Crystal  Symmetry  Theory  Formation energy relative to the convex hull [meV per atom]  Calculated density [g/cm³]  Formation energy with SOC [eV per atom]
monoclinic sodium manganese plutonium oxide (Na3Mn2PuO6)  #12  r2SCAN+U  29  5.84  -2.347